Task: estimate the DFT-r2SCAN result for BaCuFS (P4/nmm).
Answer: energy of formation -2.28 eV/atom

Q: What does DFT-HSE06 give for Ac2O7Zr2 (Imma)?
A: The calculated band gap is 5.19 eV.

Q: What does DFT-r2SCAN give for CaCu3Si2 (P63/mmc)?
A: The energy of formation is -0.25 eV/atom.

Task: estimate the DFT-r2SCAN result for Ir6TiZn5 (Cmmm).
Answer: energy of formation -0.41 eV/atom

Task: estimate the r2SCAN+rVV10 result for Br4CaLi2 (I4/mmm).
Answer: net moment 0.00 μB/atom

Task: estimate the DFT-r2SCAN result for CHf4N (I41md).
Answer: net moment 0.00 μB/atom

Task: estimate the PET-OMat-S (machine-learned potential) result for MgRhRuZr (F-43m).
Answer: bulk modulus 147 GPa

Task: estimate the r2SCAN+rVV10 result for Cs2Pd2Se4U (C2/m).
Answer: nearest neighbours (Pd–Se) 2.50 Å, nearest neighbours (U–Se) 2.80 Å and nearest neighbours (Cs–Se) 3.55 Å

Q: What does DFT-r2SCAN give for C4Mn16Si (C2/m)?
A: The elastic constant (C11) is 174 GPa, the elastic constant (C12) is 61.8 GPa, the elastic constant (C13) is 66.6 GPa, the elastic constant (C22) is 198 GPa, the elastic constant (C23) is 41.2 GPa and the elastic constant (C33) is 290 GPa.

Task: estimate the DFT-r2SCAN result for Eu2GeS4 (P21).
Answer: distance to the next valence band of its spin 0.00 eV and distance to the valence top of the other spin 2.44 eV

Q: What does DFT-r2SCAN give for B2Co5SiTi2 (P4/mbm)?
A: The energy of formation is -0.55 eV/atom.

Q: What does r2SCAN+rVV10 give for AsBaBi (C2/m)?
A: The mean Bader basin volume (Ba) is 29.8 Å³, the mean Bader basin volume (Bi) is 40.5 Å³ and the mean Bader basin volume (As) is 35.6 Å³.